First-principles data

WC gives Li2MgCl4 (Cmmm) a conventional cell volume (Z = 2) of 271.6 Å³.
r²SCAN predicts that Cu2MgIn2S5 (Cm) has a conventional cell volume of 429.6 Å³ and a number of atoms in the cell of 20.
GGA-PBEsol gives Ge₃STe₂ (Cm) a conventional cell volume of 287.1 Å³, a number of atoms in the cell of 12 and a volume per atom of 23.93 Å³.
r²SCAN gives La₂Pt₄CuGe₃ (P4̄m2) a conventional cell volume (Z = 1) of 191.8 Å³.
r²SCAN+rVV10 gives LuWSe₂Br₃ (P3̄) a conventional cell volume of 1518 Å³, a number of formula units Z of 8 and a volume per atom of 27.11 Å³.
GGA-PBE predicts that Na4ICl3 (P63/mmc) has a conventional cell volume of 507.4 Å³ and a number of formula units Z of 2.
r²SCAN+rVV10 predicts that C22H44N2O4 (P-1) has a conventional cell volume (Z = 1) of 545.8 Å³.
r²SCAN gives ScTaAl₂ (Pmmm) a conventional cell volume (4 atoms) of 70.88 Å³ and a volume per atom of 17.72 Å³.
r²SCAN+rVV10 gives Ra₃As₂S₈ (C2/c) a conventional cell volume (52 atoms) of 1459 Å³.
r²SCAN+U gives MnVCl₆ (C2) a conventional cell volume (Z = 2) of 401.8 Å³.
GGA-PBEsol predicts that U₂Mo₂C₃ (C2/m) has a conventional cell volume of 184.5 Å³, a number of formula units Z of 2 and a volume per atom of 13.18 Å³.
GGA-PBEsol predicts that MnZn₄ (Im3̄m) (remark: not the ground state) has a conventional cell volume of 180.0 Å³, a number of formula units Z of 2 and a volume per atom of 18.00 Å³.
r²SCAN-L predicts that TiCl₄ (P2₁/c) has a conventional cell volume of 612.2 Å³, a number of formula units Z of 4 and a volume per atom of 30.61 Å³.
SevenNet-l3i5 (machine-learned potential) gives GeCSe₄ (C2) a conventional cell volume of 676.7 Å³ and a number of formula units Z of 4.
r²SCAN predicts that Nb₆PdGa (P3) has a conventional cell volume of 412.4 Å³, a number of formula units Z of 3 and a volume per atom of 17.19 Å³.
vdW-DF-cx predicts that Pd₂In₃ (P3̄m1) has a conventional cell volume of 98.60 Å³ and a number of atoms in the cell of 5.
r²SCAN gives La₂Y₃In (Cmmm) a conventional cell volume of 393.4 Å³ and a number of formula units Z of 2.
AM05 predicts that RaCaSeTe (R3m) has a conventional cell volume (hexagonal axes) of 420.6 Å³, a number of atoms in the cell of 12 and a volume per atom of 35.05 Å³.
r²SCAN predicts that ReAu₃AlSi (P4/nmm) has a conventional cell volume of 371.8 Å³, a number of formula units Z of 4 and a volume per atom of 15.49 Å³.
r²SCAN gives Li2MgSnS4 (Pna21) a conventional cell volume of 714.6 Å³, a number of atoms in the cell of 32 and a volume per atom of 22.33 Å³.
HSE predicts that MgPH (P42/mbc) has a conventional cell volume (Z = 8) of 420.2 Å³.
r²SCAN gives Sr2RhPt3Si4 (P-4m2) a conventional cell volume (Z = 1) of 180.2 Å³ and a volume per atom of 18.02 Å³.
r²SCAN predicts that kotoite (Mg₃(BO₃)₂) has a conventional cell volume (Z = 2) of 203.9 Å³.
r²SCAN gives Sc₃RuIr₂Pb₃ (P6̄2m) a conventional cell volume of 174.9 Å³, a number of formula units Z of 1 and a volume per atom of 19.43 Å³.
r²SCAN+U predicts that RaCoF₄ (P2₁) has a conventional cell volume of 185.9 Å³ and a number of formula units Z of 2.
r²SCAN gives Zr₂NiCu₃Al₂ (P3m1) a conventional cell volume (8 atoms) of 120.5 Å³.
PET-OMAD-S (machine-learned potential) predicts that WNbGeSi₃ (Cm) has a conventional cell volume (12 atoms) of 171.1 Å³.
r²SCAN predicts that Dy₂OsB₆ (Pbam) has a conventional cell volume of 384.5 Å³, a number of atoms in the cell of 36 and a volume per atom of 10.68 Å³.
PET-OMat-S (machine-learned potential) gives Ti5Zr (Amm2) a conventional cell volume of 220.3 Å³ and a number of formula units Z of 2.
PET-OMat-S+D3(BJ) (machine-learned potential) predicts that Ga₄Al₂In₂Te₃SeS₄ (Cm) has a conventional cell volume of 831.0 Å³, a number of formula units Z of 2 and a volume per atom of 25.97 Å³.
GGA-PBEsol gives Mg₂ZnSe₂S (Cmc2₁) a conventional cell volume (Z = 4) of 566.8 Å³.
PET-OMat-S (machine-learned potential) predicts that scheelite-type CaSeO₄ has a conventional cell volume (Z = 4) of 311.3 Å³ and a volume per atom of 12.97 Å³.